Computed values

At the PBEsol level, Ta3CuAl2 (space group Pm) shows a mean distance from the Ta site to its first shell of neighbours of 2.880 Å.